Simulation summary

With PBE, we obtain for mcconnellite (cuprous chromite) (remark: the highest polar mode's) a frequency of the q = 0 transverse optical mode of 648 cm⁻¹. Calculations on Mg3La/4H-SiC(000-1) with r2SCAN yield an interface energy of 1.06 J m⁻². With r2SCAN, we obtain for YPuO4 in P4/mmm, No. 123 a ΔE_f of -3.5 eV per atom. Calculations on Ta4Mn in R-3m with r2SCAN yield a ΔE_f of 0.1 eV per atom. With PBEsol, we obtain for Sc2GaAlN4 in I-4, No. 82 (remark: without LO-TO splitting) a top zone-centre optical mode of 641 cm⁻¹. With PET-OMat-S (machine-learned potential), we obtain for AgSn5Sb4 in I4/mmm, No. 139 a G_VRH of 17.85 GPa, a modulus of elasticity (Hill average) of 47.95 GPa, an elastic stiffness c11 of 77.15 GPa, an elastic stiffness c12 of 55.72 GPa, an elastic stiffness c13 of 20.88 GPa and an elastic stiffness c33 of 110.3 GPa. Calculations on Sc4AgAl3 in I4/mmm, No. 139 with r2SCAN yield a ħω_p (intraband, unscreened) of 3.28 eV, an energy of the lowest-lying plasmon of 13.70 eV, a localized surface plasmon resonance quality factor −ε_1/ε_2 at 633 nm of 0.12, a solar absorptance of an opaque sample of 46 %, a luminous transmittance T_lum for a 10 nm thin film of 25 % and a bandwidth of hyperbolic dispersion of 0.00 eV. With r2SCAN, we obtain for ZrCrB in P4/nmm an ε″ (interband, 0.5 eV) of 25, an ε″ (interband, 0.75 eV) of 32, an ε″ (interband, 1 eV) of 44, an ε″ (interband, 1.25 eV) of 39, an ε″ (interband, 1.5 eV) of 33 and an ε″ (interband, 2 eV) of 28. Calculations on W11MoO36 in Pmmm, No. 47 with r2SCAN shifted to the HSE06 gap yield a RI (long-wavelength limit) of 2.47, a high-frequency relative permittivity of 6.12, an optical constant n at 589 nm of 2.76, a long-wavelength birefringence of 0.093, a double refraction for 589 nm light of 0.212 and an energy at which direct absorption first reaches 1 per micrometre of 2.68 eV. With r2SCAN+rVV10, we obtain for Y0.54Si0.27Ti0.12Hf0.07O1.73 glass (remark: a learned potential made the glass) an average Born effective charge of Hf of 4.77 e, an average Born effective charge of O of -2.18 e, an average Born effective charge of Si of 3.25 e, an average Born effective charge of Ti of 4.22 e and an average Born effective charge of Y of 3.80 e. Calculations on Eu(NH3)2Cl2 in C2/m, No. 12 with r2SCAN+rVV10 yield a separation of the two highest valence bands in the VBM spin channel of 0.03 eV. With r2SCAN, we obtain for K2Al2As2O7 in P-3m1 a distance between the nearest aluminum and oxygen atoms of 1.69 Å, a distance between the nearest arsenic and oxygen atoms of 1.78 Å and a distance between the nearest potassium and oxygen atoms of 2.89 Å. Calculations on TaPt8 in I4/mmm, No. 139 with r2SCAN yield a ΔE_f of -0.4 eV per atom. Calculations on amorphous HfO2-Al2O3-ZrO2 (22.2 mol% ZrO2 and 11.1 mol% Al2O3, balance HfO2) with r2SCAN+rVV10 (remark: a learned potential made the glass; this method failed its lab check; its conductivities tend to be low) yield a thermal conductivity at 100 K from Allen-Feldman theory of 0.416 W/(m·K), a thermal conductivity at 150 K from Allen-Feldman theory of 0.594 W/(m·K), a thermal conductivity at 200 K from Allen-Feldman theory of 0.732 W/(m·K), a thermal conductivity at 250 K from Allen-Feldman theory of 0.833 W/(m·K), a thermal conductivity at 400 K from Allen-Feldman theory of 1.00 W/(m·K) and a thermal conductivity at 500 K from Allen-Feldman theory of 1.05 W/(m·K). With HSE06, we obtain for RhAsS in P2_13, No. 198 a calculated lowest direct band-gap energy E_dir of 2.269 eV. With HSE06, we obtain for a (001)-oriented C13H11CdCl2NO5 surface in P2_1, No. 4 (outermost layer H, subsurface H and CN, from the bulk band edges) a surface ionisation energy of 7.0 eV. With r2SCAN, we obtain for La2Au4Zn3Al in P-4m2, No. 115 a real permittivity ε′ at 633 nm of -9.4 and an Im(ε) at 633 nm of 14. With r2SCAN with HSE06 band edges, we obtain for interstitial O in RbGaCr2O8 in C2/m, No. 12 (in equilibrium with the phases into which the crystal would decompose) (remark: further charges may be stable) a defect formation energy at mid-gap of 2.46 eV. With r2SCAN, we obtain for a dilute Ir impurity in Ti3Rh2In3 in P-62m, No. 189 (remark: it replaces Rh; with a chemical potential of -1.35 eV for the replaced atom) a solution energy relative to the elemental solute of -1.61 eV. With r2SCAN, we obtain for K3Ta2BiO9 in P-3m1, No. 164 (+2.25% biaxial strain in the (0001) plane) a strain energy E_s of 13.30 meV/atom and an avg. in-plane stress (+ = tension) of 6.999 GPa. Calculations on ScTiNb in P4/nmm, No. 129 with r2SCAN yield a bulk elastic modulus of 87 GPa. Calculations on BaSrTe2 in R-3m, No. 166 with r2SCAN+rVV10 yield a bulk elastic modulus of 34 GPa. With r2SCAN, we obtain for Cu2CdGeSe4 in Pmn21 (at 300 K) a κ_lat (a axis) of 3.8 W/(m·K), a κ_ph ∥ b of 3.0 W/(m·K) and a lattice part of the thermal conductivity along c of 3.8 W/(m·K). Calculations on Au2MnAl in P4/mmm, No. 123 with r2SCAN yield a stiffness coefficient c11 of 206 GPa, a stiffness coefficient c12 of 67.1 GPa, a stiffness coefficient c13 of 124 GPa, a stiffness coefficient c33 of 157 GPa, a stiffness coefficient c44 of 68.2 GPa and a stiffness coefficient c66 of 20.6 GPa. Calculations on oxygen in Cmcm, No. 63 with SCAN+rVV10 yield a calculated band-gap energy of 1.2 eV. With r2SCAN+rVV10, we obtain for Cu3PdCl8 in C2/m, No. 12 an electron effective mass m_n* (density of states) of 17 mₑ, an effective DOS N_c (T = 300 K) of 1.8e+21 cm^-3, a spacing of the two lowest conduction bands in the spin channel of the CBM of 0.21 eV, a hole effective mass of 4.3 mₑ, a hole density-of-states effective mass of 4.1 mₑ and a VB effective density of states at 300 K of 2.1e+20 cm^-3. Calculations on Cs2NaZrOF5 in I4mm, No. 107 with r2SCAN yield a m_h (∥ ab) of 2.2 mₑ. With r2SCAN, we obtain for YHfNi2 in P4/mmm, No. 123 a density of electronic states at ε_F of 0.85 per eV per atom. With r2SCAN, we obtain for NASICON-type AgSn2(PO4)3 a B of 138 GPa. With r2SCAN, we obtain for LaMgCu in C2/m, No. 12 (remark: metallic, and in good metals electrons carry most of the heat) a B/G ratio of 2.31, a speed of longitudinal sound waves of 3.76 km s⁻¹, a transverse sound velocity of 1.97 km s⁻¹, an average acoustic velocity of 2.21 km s⁻¹, a θ_Debye of 226 K and a glass limit of κ_lat of 0.51 W/(m·K). Calculations on an Al-on-Mg substitution in MgGe2O5 in P-1, No. 2 (in the growth that favours it most) with r2SCAN with HSE06 band edges yield a defect formation energy at mid-gap of -0.09 eV. Calculations on Cu2FeAsO6 in P1, No. 1 with r2SCAN+U yield a c_v at 298 K of 0.539 J g⁻¹ K⁻¹.